CsTl₂FeF₆ in P2₁/c by r2SCAN+U -> volume of the conventional unit cell 395.0 Å³, number of atoms in the cell 20